formula & symmetry & functional & result \\
\hline
TiBeKTe$_3$ & P2$_1$/m, No. 11 & r2SCAN+rVV10 & nearest neighbours (Be–Te) 2.42 Å; nearest neighbours (Ti–Te) 2.74 Å; nearest neighbours (K–Te) 3.49 Å \\
PdCuSe$_3$ & P2$_1$/m, No. 11 & r²SCAN & nearest neighbours (Cu–Se) 2.35 Å; nearest neighbours (Pd–Se) 2.50 Å \\